Computed values

formula  space group  case  functional  remark  energy of the lowest plasmon for the best-conducting or the mean polarisation [eV]
HfLuN₂  R-3m  -  r2SCAN, for the best-conducting or the mean polarisation  -  2.55
AuNiSb₂  P-3m1  -  r2SCAN, for the best-conducting or the mean polarisation  -  15.52
NaCu4S4  P-3m1  -  r2SCAN+rVV10, for the best-conducting or the mean polarisation  -  1.52
Co₂CaSi₂  I4/mmm  wavelength: 633, thickness: 10  PBEsol, for the best-conducting or the mean polarisation  -  16.13
Ba₂NaO  Cmme  -  r2SCAN+rVV10, for the best-conducting or the mean polarisation  -  3.09
GaInMg₅  C2/m  -  r2SCAN, for the best-conducting or the mean polarisation  above a zero of ε1 at 0.94 eV that is too damped to count  11.96
ZnAgCa  Pnma  -  r2SCAN, for the best-conducting or the mean polarisation  above a zero of ε1 at 4.37 eV that is too damped to count  9.09
MAX-phase GaTi₂N  -  -  r2SCAN+rVV10, for the best-conducting or the mean polarisation  above a zero of ε1 at 0.64 eV that is too damped to count  15.92
IrMg₂BaH₈  Pmmm  wavelength: 633, thickness: 10  r2SCAN, for the best-conducting or the mean polarisation  -  2.14
Nb₅N₇  Immm  -  r2SCAN, for the best-conducting or the mean polarisation  -  14.38
Ti2CF2  P-3m1  wavelength: 633, thickness: 10  PBEsol, for the best-conducting or the mean polarisation  -  10.42
CrB-type ScSi  Cmcm  -  r2SCAN, for the best-conducting or the mean polarisation  above a zero of ε1 at 1.55 eV that is too damped to count  16.32
Zr3Si2  P4/mbm  -  r2SCAN, for the best-conducting or the mean polarisation  above a zero of ε1 at 1.17 eV that is too damped to count  17.83
Hg2Cd  P6/mmm  wavelength: 633, thickness: 10  r2SCAN, for the best-conducting or the mean polarisation  -  6.83
Cu₃Te₂  P4mm  -  r2SCAN, for the best-conducting or the mean polarisation  -  1.74
Ti5Al2C3  R-3m  -  r2SCAN, for the best-conducting or the mean polarisation  -  16.71